First-principles data

- TiWSi [P4/nmm, no. 129]: PET-OMat-S (machine-learned potential) lowest optical phonon at the zone centre (negative if imaginary) 131.0 cm⁻¹